Simulation summary

| formula | space group | functional | unit cell volume (Z = 2) [Å³] | volume per atom [Å³] |
|---|---|---|---|---|
| MnWO4 | P2/c | BLYP | 144.4 | 12.03 |